DFT results

r2SCAN+rVV10 gives tetragonal BaTiO3(110) with a Pd2Si(10-10) overlayer (remark: this method failed a lab check: work of separation) a work of separation W_sep of 1.13 J/m^2.